Simulation summary

rVV10 run on C₂F₂O₄Xe in C2/m, at 0.5 gigapascals finished: maximum first-shell bond length around fluorine = 2.057 Å, volumetric change = -3.814 %